{"compound": "BaYNO", "space_group": "P4/mmm", "method": "DFT (LDA)", "remark": "doubtful: it includes the strain energy of another functional's geometry", "E_f [eV per atom]": -2.02}
{"compound": "Bi2SnTe4", "space_group": "R-3m", "observed": "formation enthalpy = -170.5 kJ/mol (298 K, EMF)", "method": "r²SCAN+rVV10", "E_f [eV per atom]": -0.28}